Calculated properties

I6MnSn2 [P-31m, trigonal]
functional: DFT-HSE06
computed band gap of the monolayer: 2.86 eV

C4H6O6Zn [P2_1/c, monoclinic]
functional: DFT-HSE06
computed band gap of the monolayer: 4.25 eV

CrInSe3 [Cmc2_1, orthorhombic]
functional: DFT-HSE06
computed band gap of the monolayer: 1.70 eV

AgScP2Se6 [P-31c]
functional: DFT-HSE06
computed band gap of the monolayer: 2.57 eV

ordered CdBr0.5Cl1.5 [Pm, monoclinic]
functional: DFT-HSE06
computed band gap of the monolayer: 4.83 eV

Se4SnZr [Cmc2_1, orthorhombic]
functional: DFT-HSE06
computed band gap of the monolayer: 1.46 eV

As2Bi4S3 [P-3m1, trigonal]
functional: DFT-HSE06
computed band gap of the monolayer: 0.93 eV